Calculated properties

LDA run on tetragonal Ta₂W₂Ru (I4/mmm, No. 139) finished: conventional cell volume (10 atoms) = 157.0 Å³, volume per atom = 15.70 Å³
PBE run on HfO2 (P42/nmc) finished: conventional cell volume (Z = 2) = 68.29 Å³
r2SCAN run on monoclinic Sr₂Mg₃H₁₀ (C2/m, No. 12) finished: conventional cell volume = 685.8 Å³, number of formula units Z = 4
r2SCAN+rVV10 run on cubic Laves phase SrPd2 (Fd-3m) finished: conventional cell volume = 480.3 Å³, number of formula units Z = 8
r2SCAN run on trigonal ThAlGeSi (P3̄m1, No. 164) finished: conventional cell volume (8 atoms) = 174.1 Å³
SevenNet-l3i5 (machine-learned potential) run on rhombohedral WRu₃Si₄ (R3, No. 146) finished: conventional cell volume (hexagonal axes) = 326.4 Å³, number of formula units Z = 3
PBEsol run on tetragonal NbNiSi₂ (P4/nmm, No. 129) finished: conventional cell volume = 108.2 Å³, number of atoms in the cell = 8, volume per atom = 13.53 Å³
r2SCAN run on V3B5As (P-3m1) finished: conventional cell volume = 175.5 Å³, number of atoms in the cell = 18
r2SCAN run on tetragonal CrAg₃ (I4/mmm, No. 139) finished: conventional cell volume (Z = 4) = 274.4 Å³, volume per atom = 17.15 Å³
r2SCAN run on monoclinic Sc₅Ru₂ (C2/c, No. 15) finished: conventional cell volume (28 atoms) = 583.2 Å³, volume per atom = 20.83 Å³
r2SCAN run on orthorhombic YNiAl₃ (Pnma, No. 62) finished: conventional cell volume = 346.6 Å³, number of formula units Z = 4
vdW-DF3-opt1 run on orthorhombic CaZnO₂ (Cmcm, No. 63) finished: conventional cell volume (Z = 4) = 195.6 Å³
PBE run on CrGa3Al2 (R-3c) finished: conventional cell volume (hexagonal axes, 36 atoms) = 544.3 Å³
HSE06 run on CuHg2GaTe4 (I-4) finished: conventional cell volume (16 atoms) = 499.3 Å³, volume per atom = 31.20 Å³
r2SCAN run on tetragonal Y₂Ru (I4/mcm, No. 140) finished: conventional cell volume = 293.0 Å³, number of atoms in the cell = 12
HISS+SOC run on monoclinic BaSr₂Ca₂O₅ (C2/m, No. 12) finished: conventional cell volume = 328.5 Å³, number of formula units Z = 2
r2SCAN run on YInN2 (P-3m1) finished: conventional cell volume = 55.64 Å³, number of formula units Z = 1
r2SCAN run on monoclinic RaTc₂O₈ (C2/m, No. 12) finished: conventional cell volume = 376.6 Å³, number of atoms in the cell = 22, volume per atom = 17.12 Å³
r2SCAN run on ZnSnSeO6 (P312) finished: conventional cell volume = 98.72 Å³, number of formula units Z = 1
r2SCAN+rVV10 run on wittichenite BiCu₃S₃ finished: conventional cell volume = 520.8 Å³, number of formula units Z = 4
PBEsol run on cubic BaNbO₃ finished: conventional cell volume (Z = 1) = 67.48 Å³
r2SCAN run on tetragonal K₂(N₃)I (P4/mbm, No. 127) finished: conventional cell volume (Z = 2) = 284.8 Å³
PBEsol run on orthorhombic ordered Si₀.₅Sn₀.₅ (Iba2, No. 45) finished: conventional cell volume (16 atoms) = 385.9 Å³
r2SCAN run on Gd4Co3Ga16 (P4/mmm) finished: conventional cell volume (Z = 1) = 397.9 Å³